Calculated properties

crystal; space group; case; theory; result
orthorhombic CuHfSnS3; #51; -; r2SCAN+rVV10; "bulk interlayer spacing 7.40 Å; shortest interatomic distance between layers 3.41 Å"
monoclinic Zn2HfO4; #12; -; HSE; "electronic dielectric constant 3.62; refractive index 1.90; optical anisotropy Δn 0.082; sub-bandgap reflectance 0.097; α_e 9.91 Å³ per formula unit"
cubic SrFeCmHfO6; #216; -; r2SCAN+U; ΔE_f -3.1 eV atom⁻¹
tetragonal Y2MnAuC; #123; -; r²SCAN; "reflectance at 450 nm 43 %; reflectance at 550 nm 47 %; reflectance at 633 nm 42 %; reflectance at 650 nm 41 %"
Ga7BN8; Cm; -; r²SCAN; "principal EFG component V_zz at the B site -0.27 ×10²¹ V/m²; (V_xx − V_yy)/V_zz at the B site 0.49; magnitude of the B quadrupole coupling constant 0.264 MHz; highest pure quadrupole resonance frequency of boron 0.137 MHz"
trigonal Au2ZnAl2; #164; spin-orbit: if heavy; Eliashberg theory (on r2SCAN's linear response, with PBEsol's spin-orbit correction); "T_c from the isotropic Eliashberg equations using r2SCAN with any SOC correction applied 1.3 K; anisotropic Eliashberg Tc with the r2SCAN functional (incl. SOC correction, if any) 1.5 K; r2SCAN electron-phonon coupling constant λ including any spin-orbit correction 0.59; r2SCAN logarithmically averaged phonon energy ħω_log, with the spin-orbit coupling correction if any 9.0 meV; electronic heat capacity coefficient calculated with r2SCAN, after any correction for spin-orbit interaction 5.20 mJ/(mol K²); intrinsic London penetration depth from r²SCAN, with any correction for spin-orbit coupling 40 nm"
LaNi4Si; Cmmm; (010) surface, ending in Ni over 2 Ni; r²SCAN; work function Φ 5.0 eV
monoclinic Rb2SrP2O7; #15; -; r²SCAN; "one-dimensional rms displacement of Rb atoms at 0 K 0.053 Å; one-dimensional rms displacement of Sr atoms at 0 K 0.041 Å; one-dimensional rms displacement of P atoms at 0 K 0.044 Å; one-dimensional rms displacement of O atoms at 0 K 0.067 Å"
BiScO4; Cmmm; -; HSE06+SOC; Seebeck coefficient α at 900 K without doping -797 uV/K
orthorhombic YSc2Sb; #63; Sb-121 Mossbauer data; r2SCAN+rVV10; "isomeric shift of Sb referred to InSb 1.99 mm/s; electric quadrupole interaction parameter eQV_zz for antimony -0.67 mm/s; principal EFG component V_zz at the Sb site 1.52 ×10²¹ V/m²; (V_xx − V_yy)/V_zz at the Sb site 0.60"
tetragonal Rh4Ir5; #139; -; r²SCAN; volume per atom 14 Å³ per atom
hexagonal TlGaSiO4; #173; -; r²SCAN; theoretical direct band gap with SOC 4.39 eV